Pt$_6$Si$_2$B in P$\bar{6}$2m by r2SCAN -> unit cell volume (9 atoms) 123.7 Å³
PbCdSSe in C2/m by vdW-DF2 -> unit cell volume 447.1 Å³, number of atoms in the cell 16